DFT results

Calculations on Na2SnICl3 (Amm2) with PET-OMat-S (machine-learned potential) yield a cell volume (Z = 2) of 426.0 Å³.

Calculations on CoSbF8 (P-1) with r2SCAN+U yield a cell volume of 135.8 Å³ and a number of atoms in the cell of 10.